Simulation summary

Cs4Pb4I7Cl5 (Pm, #6) by r²SCAN => conventional cell volume 847.5 Å³, number of formula units Z 1, volume per atom 42.37 Å³
GaAlO3 (R3, #146) by GGA-PBE => unit cell volume (hexagonal axes) 564.9 Å³, number of formula units Z 12, volume per atom 9.415 Å³
Sr2CuTaO6 (C2/m, #12) by r²SCAN => unit cell volume 487.2 Å³, number of formula units Z 4
Hf3Fe (Cmcm) by r²SCAN => unit cell volume 304.7 Å³, number of atoms in the cell 16
K7NaSe4 (P-43m, #215) by GGA-PBEsol => unit-cell volume (12 atoms) 426.4 Å³
ZnSnAsSb (R3m, #160) by PET-OMAD-S (machine-learned potential) => unit cell volume (hexagonal axes) 332.6 Å³, number of formula units Z 3, volume per atom 27.72 Å³
AuAg3 (P6_3/mmc, #194) by PBE+D3(BJ) => unit cell volume 135.9 Å³, number of formula units Z 2
Hf3Au (P4/mmm, #123) by GGA-PBEsol => unit cell volume (Z = 1) 80.91 Å³
Ag3Pd5 (Imm2) by LDA => unit cell volume (Z = 2) 236.8 Å³
BaCu2O2 (I4_1/amd, #141) by rigid-ion Morse (force field) (remark: doubtful: it relaxed to a cell whose proportions differ from the given one's by over 8%) => unit cell volume (Z = 4) 320.8 Å³
NaCl-type magnesium selenide by PET-MAD-S 1.6 (machine-learned potential) => unit cell volume (Z = 4) 164.3 Å³, volume per atom 20.53 Å³
CrMoC (Ima2, #46) by r²SCAN => volume of the unit cell (12 atoms) 124.9 Å³, volume per atom 10.41 Å³
La3Ru2Al3 (C2/m, #12) by r²SCAN => unit cell volume 381.9 Å³, number of formula units Z 2, volume per atom 23.87 Å³
As4Se3S3 (Cm) by r²SCAN+rVV10 => unit cell volume 466.0 Å³, number of formula units Z 2
TiSnS4 (Imma) by PET-MAD-S 1.6 (machine-learned potential) => cell volume V (Z = 4) 524.5 Å³
Au5Cu4Ge2Sb (P3m1) by GGA-PBEsol => unit-cell volume 196.6 Å³, number of atoms in the cell 12